First-principles data

Compound; Symmetry; Method; Mass that the first step gives off as O2 [%]
O49Ta2Ti22; Pmm2, no. 25; r²SCAN+U; 0.7